DFT results

Na4Ba3Ge2N6 (C2/m) / DFT-HSE06 / calculated minimum vertical gap between the valence and conduction bands 2.49 eV
TlMnRhSe₃ (Cmcm) / DFT-HSE06 / calculated minimum vertical gap between the valence and conduction bands 0.58 eV / calculated band gap with SOC 0.50 eV
CsAgCo₂Cl₈ (P1) / r²SCAN+U+rVV10 / calculated minimum vertical gap between the valence and conduction bands 0.57 eV
Yb2TaN3 (C2/c) / DFT-HSE06 / calculated minimum vertical gap between the valence and conduction bands 1.25 eV